Computed values

Task: estimate the HSE06 result for SrZnPdGe2 (space group I-4m2).
Answer: computed electronic band gap 0.0 eV

Q: What does r2SCAN+rVV10 give for Tl2Ag2SnTe4 (space group Fmm2)?
A: The EFG V$_{zz}$ (Tl) is -4.67 ×10²¹ V/m², the η of the EFG at Tl is 0.79, the EFG V$_{zz}$ (Ag) is -2.90 ×10²¹ V/m², the η of the EFG at Ag is 0.01, the EFG V$_{zz}$ (Sn) is -1.25 ×10²¹ V/m² and the η of the EFG at Sn is 0.65.

Q: What does r2SCAN+rVV10 give for Ba6Bi2SbN (space group P21/c)?
A: The formation enthalpy is -1.0 eV/atom.

Task: estimate the r2SCAN+rVV10 with HSE06 band edges result for O at the Bi position (OBi) in La$_{3}$Cu$_{3}$Bi$_{4}$ (space group I$\bar{4}$3d) (growth conditions most conducive to defect formation).
Answer: defect formation energy of the +1 charge state for E$_{F}$ at the valence band edge 3.82 eV, defect formation energy of the 0 charge state for E$_{F}$ at the valence band edge 3.90 eV, defect formation energy of the -1 charge state for E$_{F}$ at the valence band edge 4.52 eV, defect formation energy of the -2 charge state for E$_{F}$ at the valence band edge 5.24 eV and defect formation energy of the -3 charge state for E$_{F}$ at the valence band edge 6.25 eV

Q: What does G0W0 with spin-orbit coupling give for MgAl2SiAs4 (space group I-42m)?
A: The computed electronic band gap is 2.3 eV.

Q: What does r2SCAN give for SrAgP$_{3}$O$_{9}$ (space group P$\bar{1}$)?
A: The C45 is 1.6 GPa, the C46 is 1.7 GPa and the C56 is 1.7 GPa.

Q: What does r2SCAN give for MgRh4Se8 (space group F-43m)?
A: The N(E$_{F}$) is 1.04 per eV per atom.

Task: estimate the r2SCAN+rVV10 result for Fd-3m MgAl2O4(100) on F-43m InP(100), fit 2.
Answer: shortest nearest-neighbour distance across the interface 2.14 Å

Task: estimate the HSE06 result for the (010) Ir$_{2}$Rh$_{3}$ surface (space group P2$_{1}$/m) (3.8 Å thick film).
Answer: electron work function 5.4 eV

Q: What does r2SCAN give for CuAu2Ga2 (space group Cmc21)?
A: The Bader volume averaged over Cu sites is 12.3 Å3, the Bader volume averaged over Au sites is 20.7 Å3 and the Bader volume averaged over Ga sites is 13.3 Å3.

Task: estimate the r2SCAN result for SrIn$_{6}$Sn (space group Cmmm).
Answer: intensity reflection coefficient at 450 nm 83 %, intensity reflection coefficient at 550 nm 83 %, intensity reflection coefficient at 633 nm 84 % and intensity reflection coefficient at 650 nm 84 %

Task: estimate the HSE06 result for LaBiCu$_{2}$O$_{2}$Te$_{2}$ (space group P4mm) (lattice fixed to that of LaYCu$_{2}$O$_{2}$Te$_{2}$).
Answer: lowest ω$_{opt}$(Γ) (< 0 if imaginary) 26.76 1/cm